Calculated properties

V₃TiO₈ [No. 8]; DFT (r2SCAN); magnetisation: 0.26 T; spin polarisation at Fermi level: 100 %
Zn₃Mg₇ [No. 12]; DFT (r2SCAN); colour CIELAB (L*): 94; colour CIELAB (a*): 0.00; colour CIELAB (b*): 0.00; colour CIELAB (C*): 0.00
PdPt₂Ni₂Ru [No. 123]; DFT (r2SCAN) (remark: doubtful); density of states within about 0.4 eV of the Fermi level: 1.205 states/eV per atom; largest spin moment on one atom: 0.904 μB; energy relative to the I-4m2 order: -0.330 meV/atom
HfAg₂SiO₅ [No. 6]; DFT (r2SCAN); density: 7.04 g/cm³; energy above competing phases: 59 meV/atom; cohesive energy: 5.73 eV/atom
AlAuSe₂ [No. 72]; r2SCAN+rVV10; electron mass within layers: 0.35 m_e; electron density of states mass: 0.49 m_e; effective density of conduction states at 300 K: 8.5e+18 per cm³; distance to the next conduction band: 0.06 eV; hole mass: 0.32 m_e; hole mass within layers: 0.27 m_e
Sr₃P₂O₈(011̄2) on top of t-ZrO₂(100); r2SCAN+rVV10 with HSE06 band edges; valence offset (film less substrate): -0.80 eV; conduction offset (film less substrate): 1.04 eV
Pd₃RhGe₄ [No. 6]; DFT (r2SCAN); colour CIELAB (L*): 77; colour CIELAB (a*): -1; colour CIELAB (b*): 0.00; colour CIELAB (C*): 1
GaIn₇P₈ [No. 216], P on the In site, site 4a at 0 0 0; r2SCAN+rVV10 with HSE06 band edges (remark: further charges may be stable); zero phonon line (hole capture at charge +1): 0.92 eV; relaxation energy (hole capture at charge +1): 0.22 eV; mean phonon energy (hole capture at charge +1): 33 meV; lower bound on the Huang Rhys factor (hole capture at charge +1): 6.6; classical barrier to nonradiative capture (hole capture at charge +1): 0.56 eV; emission peak if radiative (hole capture at charge +1): 0.70 eV
RhNi₂Sc₆ [No. 71]; DFT (r2SCAN); permittivity at 633 nm (ε1): -0.01; permittivity at 633 nm (ε2): 24
BiPd₅RhMg₅ [No. 129]; DFT (r2SCAN); shear modulus: 33 GPa; Young's modulus: 89 GPa
wurtzite gallium(III) nitride, Si replacing Ga; hybrid DFT (HSE06) (remark: shallow levels aren't counted); only stable charge: 1 e
amorphous Te₆₂Ge₃₈; r2SCAN+rVV10 (remark: a learned potential made the glass); density: 5.413 g/cm³; Young's modulus: 22.174 GPa; mean coordination: 2.755; mean bond length: 2.692 Å; formation energy: 0.059 eV/atom
SrAsF₇ [No. 2], (11̄0) facet, top layer F, then F and F; DFT (r2SCAN); surface energy: 0.23 J/m2
CrFeO₃ [No. 161]; DFT (r2SCAN); shear modulus: 105 GPa; Young's modulus: 272 GPa
BaSb2B2O7 [R32]; DFT (r2SCAN); volume: 13.8 Å³/atom
amorphous In₂O₃-WO₃-SnO₂ (molar ratio 58.7:23.8:17.5); r2SCAN with HSE06's shift (remark: a learned potential made the glass); calculated Tauc gap: 2.985 eV; refractive index at 633 nm: 2.090
GdTeCl [P4/nmm]; r2SCAN+rVV10; distance to the next valence band of its spin: 0.00 eV
HgPbCa₂Cl₈ [No. 10]; r2SCAN+rVV10; formation energy: -1.93 eV/atom
CsAsOF₄ [No. 14]; hybrid DFT (HSE06); calculated least direct gap: 6.45 eV; calculated band gap with spin-orbit coupling: 6.42 eV
Sn5GeSi4C2 [Cm], +1% biaxial strain in the (001) plane; PET-MAD-S 1.6 (machine-learned potential); lowest optical phonon at the zone centre (negative if imaginary): 64.44 cm⁻¹
Ga₃CuLa₄ [No. 123]; DFT (r2SCAN); formation energy: -0.48 eV/atom
BaB₂GeO₆ [No. 148], -0.75% uniaxial strain along [0001]; DFT (r2SCAN); lowest optical phonon at the zone centre (negative if imaginary): 107.4 cm⁻¹; mean electronic relative permittivity: 3.102; long-wavelength refractive index (mean over directions): 1.761; birefringence (extraordinary less ordinary index): -0.095
Au₃V₂P₃ [No. 166]; r2SCAN+rVV10; formation energy: -0.39 eV/atom
β-gallium(III) oxide [No. 12], oxygen–gallium divacancy; DFT (r2SCAN) (remark: v_Ga–v_O can rearrange into a lower defect); metastable transition level above valence band (+1/0): 0.21 eV